Calculated properties

| Crystal | Symmetry | System | Functional | Remark | Result |
|---|---|---|---|---|---|
| Cd<sub>3</sub>Te<sub>2</sub>Se | Cc, no. 9 | - | r²SCAN+rVV10 | - | vib. free energy (50 K) 18 meV/atom; vib. free energy (100 K) 10 meV/atom; vib. free energy (200 K) -21 meV/atom; vib. free energy (298 K) -63 meV/atom; vib. free energy (600 K) -238 meV/atom; vib. free energy (1000 K) -529 meV/atom |
| Ca<sub>3</sub>Pt<sub>3</sub>CuAs<sub>4</sub> | Pmmm, no. 47 | - | r2SCAN meta-GGA | - | reflectance at a wavelength of 450 nm 41 %; reflectance at a wavelength of 550 nm 40 %; reflectance at a wavelength of 633 nm 39 %; reflectance at a wavelength of 650 nm 39 % |
| C7H5Cl5OTi | P-1 | - | r²SCAN+rVV10 | - | Bader partial charge averaged over Ti sites 2.12 e; Bader partial charge averaged over H sites 0.09 e; Bader partial charge averaged over C sites 0.14 e; Bader partial charge averaged over O sites -1.23 e; Bader partial charge averaged over Cl sites -0.47 e |
| YSc<sub>5</sub>Al<sub>4</sub> | P4/mmm, no. 123 | - | r2SCAN meta-GGA | - | shear modulus 40.5 GPa; Young's modulus of elasticity 102 GPa; lateral contraction ratio ν 0.25; crystal density 3.31 g/cm3; bulk modulus B 69.1 GPa; universal elastic anisotropy (A<sub>U</sub>) 3.6 |
| Y<sub>9</sub>In<sub>3</sub>C<sub>2</sub> | P-3m1, no. 164 | - | r2SCAN meta-GGA | - | ε″ (interband, 0.5 eV) 23; ε″ (interband, 0.75 eV) 15; ε″ (interband, 1 eV) 19; ε″ (interband, 1.25 eV) 22; ε″ (interband, 1.5 eV) 19; ε″ (interband, 2 eV) 17 |
| Ag2MnAlSe4(001) surface | I-4 | terminated by Ag (out of AgMn), with 2 Se beneath and, on the other side, terminated by Mn (out of AgMn), with 2 Se beneath | r²SCAN+rVV10 | - | average surface formation energy 0.57 J/m2; isotropic part of the mean tensile surface stress -0.3 N/m |
| BaOsF<sub>6</sub> | R-3m, no. 166 | - | DFT (PBEsol) | - | formation enthalpy -2.52 eV atom⁻¹ |
| KBa<sub>2</sub>O | Cmme, no. 67 | - | r²SCAN+rVV10 | - | electric field gradient asymmetry η at the potassium nucleus 0.24; electric field gradient asymmetry η at the barium nucleus 0.64 |
| Mg<sub>3</sub>ZnN<sub>2</sub>O | P4/mmm, no. 123 | - | TM | doubtful: the gap is so narrow that the bands may be inverted | electron effective mass 0.47 mₑ |
| ZnAl2HfN4 | Pmn21 | - | r2SCAN meta-GGA | - | theoretical band gap 3.43 eV |
| WPt<sub>6</sub>Ag | P4/mmm, no. 123 | - | r2SCAN meta-GGA | - | volume-normalized absorption cross section of a small nanosphere in water (400–700 nm) 8.1 μm²/μm³; volume-normalized absorption cross section of a small nanosphere in water (700–1350 nm) 2.5 μm²/μm³ |
| AlAs/AlGaAs (Al content 31.25%) heterojunction, strained to GaAs (110) | - | - | HSE06 + SOC | - | CBO (Al<sub>0.3125</sub>Ga<sub>0.6875</sub>As relative to AlAs) 0.152 eV; VBO (AlAs relative to Al<sub>0.3125</sub>Ga<sub>0.6875</sub>As) -0.402 eV; theoretical band gap E<sub>g</sub> of AlAs 1.969 eV; theoretical band gap E<sub>g</sub> of Al<sub>0.3125</sub>Ga<sub>0.6875</sub>As 1.719 eV |